Simulation summary

At the PET-MAD-S 1.6 (machine-learned potential) level, double perovskite Cs2NaYCl6 shows a volume of the conventional unit cell (40 atoms) of 1240 Å³ and a volume per atom of 31.01 Å³.

According to PBEsol, LaIrRhPt3 (Imma) has a volume of the conventional unit cell of 427.5 Å³ and a number of formula units Z of 4.

According to r²SCAN+rVV10, alpha-BiI has a volume of the conventional unit cell (32 atoms) of 1288 Å³.

At the r2SCAN level, MgBeGa (Pnma) shows a volume of the conventional unit cell (12 atoms) of 178.6 Å³.

At the PBE level, Pd2CuSb (Fm-3m) shows a volume of the conventional unit cell of 259.7 Å³, a number of formula units Z of 4 and a volume per atom of 16.23 Å³.

At the CHGNet 0.3.0 (machine-learned potential) level, VTaO4 (I-4m2) shows a volume of the conventional unit cell (12 atoms) of 152.5 Å³.

At the PBEsol level, YGe3O6H3 (R3m) shows a volume of the conventional unit cell (hexagonal axes) of 547.7 Å³ and a number of atoms in the cell of 39.

At the r²SCAN+rVV10+SOC level, AgCu2Al2 (Cm) shows a volume of the conventional unit cell (10 atoms) of 137.2 Å³.

According to r2SCAN, AgHf2Ti (P4/mmm) has a volume of the conventional unit cell of 78.13 Å³ and a number of formula units Z of 1.

According to PBEsol, Ga6Se3S2 (C2/m) has a volume of the conventional unit cell (Z = 2) of 425.3 Å³.

According to PBE+D3(BJ), ordered SnS0.5Se1.5 (P-3m1) has a volume of the conventional unit cell (12 atoms) of 297.4 Å³ and a volume per atom of 24.78 Å³.

At the MACE-MPA-0 (machine-learned potential) level, ordered Mg0.375Zn0.625S (R3m) shows a volume of the conventional unit cell (hexagonal axes) of 1024 Å³, a number of atoms in the cell of 48 and a volume per atom of 21.34 Å³.